GGA-PBEsol run on hexagonal ZrAgSn (#186) finished: unit-cell volume = 120.6 Å³, number of formula units Z = 2
r2SCAN+rVV10 run on orthorhombic Tl2TiS3 (#63) finished: unit-cell volume = 614.4 Å³, number of atoms in the cell = 24
GFN1-xTB (tight binding) run on trigonal NbMoSSe3 (#156) (remark: doubtful: it relaxed to a cell whose proportions differ from the given one's by over 8%) finished: unit-cell volume (Z = 1) = 109.5 Å³, volume per atom = 18.25 Å³
Stillinger-Weber (force field) run on orthorhombic Cd6S5Se (#21) finished: unit-cell volume (24 atoms) = 607.1 Å³
GGA-PBE run on WV5N6 (C2/m) finished: unit-cell volume (Z = 2) = 215.5 Å³, volume per atom = 8.979 Å³
GGA-PBEsol run on TbScO3 (Pnma) finished: unit-cell volume (20 atoms) = 242.6 Å³
DFT-LDA run on tetragonal Ba2Zn (#140) finished: unit-cell volume = 459.2 Å³, number of atoms in the cell = 12
r2SCAN+rVV10 run on trigonal Ge2SbInTe5 (#156) finished: unit-cell volume (18 atoms) = 531.0 Å³, volume per atom = 29.50 Å³
PBE+D3(BJ) run on monoclinic HfSnS4 (#12) finished: unit-cell volume = 267.4 Å³, number of atoms in the cell = 12
r2SCAN+rVV10 run on monoclinic copper cadmium germanium sulfide (#7) finished: unit-cell volume = 313.0 Å³, number of atoms in the cell = 16
r²SCAN run on Sr2Pd (Pa-3) finished: unit-cell volume (12 atoms) = 431.6 Å³, volume per atom = 35.97 Å³
r²SCAN run on V3WAl2C2 (P63/mmc) finished: unit-cell volume = 390.4 Å³, number of atoms in the cell = 32, volume per atom = 12.20 Å³
r²SCAN run on monoclinic Y2AgAu6 (#12) finished: unit-cell volume = 360.9 Å³, number of formula units Z = 2
r2SCAN+U run on hexagonal SrCuAs (#194) finished: unit-cell volume = 134.3 Å³, number of atoms in the cell = 6
GGA-PBEsol run on monoclinic CoIr3Si4 (#6) finished: unit-cell volume (8 atoms) = 106.4 Å³
PET-MAD-S 1.6 (machine-learned potential) run on cubic AuSn2 (#225) finished: unit-cell volume (12 atoms) = 306.4 Å³, volume per atom = 25.54 Å³
GGA-PBEsol run on tetragonal YAgF4 (#123) finished: unit-cell volume (6 atoms) = 83.93 Å³, volume per atom = 13.99 Å³
r2SCANh run on tetragonal AgAlSnS4 (#82) finished: unit-cell volume (Z = 2) = 338.0 Å³
HSE run on K5Ag8TbF32 (P422) finished: unit-cell volume = 787.5 Å³, number of atoms in the cell = 46, volume per atom = 17.12 Å³
r2SCAN+rVV10+SOC run on tetragonal Ba2MgSe2Cl2 (#139) finished: unit-cell volume (Z = 2) = 420.8 Å³
r2SCAN+rVV10 run on orthorhombic LiMnS2 (#58) finished: unit-cell volume (8 atoms) = 127.7 Å³
DFT-LDA run on monoclinic Pb2ZnO2I2 (#12) finished: unit-cell volume = 315.9 Å³, number of formula units Z = 2
GGA-PBEsol run on monoclinic In6N2AsPSb2 (#8) finished: unit-cell volume = 596.9 Å³, number of atoms in the cell = 24
GGA-PBEsol run on orthorhombic TaNbW2Co12 (#42) finished: unit-cell volume = 731.5 Å³, number of formula units Z = 4